Simulation summary

Calculations on Pd1 Se2 Zr6 in P-62m with r2SCAN yield a length of lattice vector a of 7.524 Å, a c of 3.695 Å, a density of 7.439 g cm⁻³ and a mean NN distance of 2.791 Å.
Calculations on Cu2 La1 Mg1 in Fm-3m (+3.6% biaxial strain in the (111) plane, other dimensions held) with r2SCAN yield a lowest zone-centre optic mode frequency (negative when imaginary) of 39.76 1/cm.